First-principles data

formula, space group, case, theory, result
La8AgCu2(110) surface, C2/m, 14.8 Å thick film, DFT-PBEsol, average DOS within approximately ±0.2 eV of the Fermi level 1.198 states/eV per atom
beta-ZrSi, -, "(010) in-plane biaxial strain of +3%, no out-of-plane cell relaxation", OFR2, average DOS within approximately ±0.2 eV of the Fermi level 0.327 states/eV per atom; ΔE vs. the undeformed cell 32.44 meV/atom; mean in-plane stress (negative in compression) 9.311 GPa
PdCo3SiGe3, Cm, "-2.4% biaxial strain in the (100) plane, other dimensions held", HISS, average DOS within approximately ±0.2 eV of the Fermi level 0.202 states/eV per atom; ΔE vs. the undeformed cell 20.12 meV/atom; mean in-plane stress (negative in compression) -11.08 GPa
CaMgZn, I4mm, -, DFT-r2SCAN, "average DOS within approximately ±0.2 eV of the Fermi level 0.452 states/eV per atom; mean magnitude of the group velocity on the Fermi surface 6.987 10⁵ m/s; unscreened plasma energy averaged over polarisation directions 5.733 eV; ab-plane unscreened plasma frequency 5.735 eV; ħω_p,c 5.729 eV; ⟨ρλ⟩ (orientational average) 13.13 10⁻¹⁶ Ω m²"
SrMgZn2Ge2, P-3m1, -1.6% biaxial strain in the (0001) plane, DFT-HSE06, average DOS within approximately ±0.2 eV of the Fermi level 0.099 states/eV per atom; ΔE vs. the undeformed cell 5.658 meV/atom; mean in-plane stress (negative in compression) -2.741 GPa
WTi2TaC4, R3m, -, r2SCAN+SOC, average DOS within approximately ±0.2 eV of the Fermi level 0.323 states/eV per atom
Cu3Zn(0001) surface, P6_3/mmc, 8.4 Å thick film, AM05, average DOS within approximately ±0.2 eV of the Fermi level 0.403 states/eV per atom
Al3Mo2Cu, P4/mmm, in the Ti3Mo2Cu lattice, r2SCAN+SOC, average DOS within approximately ±0.2 eV of the Fermi level 0.839 states/eV per atom
CaZn, Cmcm, +3.6% shear strain between [100] and [010], DFT-PBEsol, average DOS within approximately ±0.2 eV of the Fermi level 0.813 states/eV per atom; ΔE vs. the undeformed cell 1.836 meV/atom; shear stress 0.652 GPa
ordered HfS1.5Te0.5, P3m1, -, rev-vdW-DF2, average DOS within approximately ±0.2 eV of the Fermi level 0.242 states/eV per atom; Voigt–Reuss–Hill shear modulus 24.64 GPa; VRH Young's modulus 60.63 GPa; elastic tensor component C11 118.4 GPa; elastic tensor component C12 23.33 GPa; elastic tensor component C13 12.52 GPa
SrAlPdGe2, I-4m2, -, r2SCAN+SOC, average DOS within approximately ±0.2 eV of the Fermi level 0.228 states/eV per atom
TiRhCu4, F-43m, -, DFT-PBEsol, average DOS within approximately ±0.2 eV of the Fermi level 0.740 states/eV per atom; Voigt–Reuss–Hill shear modulus 71.47 GPa; VRH Young's modulus 190.4 GPa; elastic tensor component C11 302.5 GPa; elastic tensor component C12 132.9 GPa; elastic tensor component C44 63.75 GPa